AuAg2Pt (C2/m) | r2SCAN meta-GGA | electric field gradient Vzz at Ag: -5.23 ×10²¹ V/m² | ηQ(Ag): 0.06
GaFe14Ge (Cmmm) | r2SCAN meta-GGA | electric field gradient Vzz at Ga: 4.41 ×10²¹ V/m² | ηQ(Ga): 0.24 | size of the Ga NMR quadrupolar coupling CQ: 18.2 MHz | highest Ga NQR frequency: 9.21 MHz | electric field gradient Vzz at Ge: 2.88 ×10²¹ V/m² | ηQ(Ge): 0.59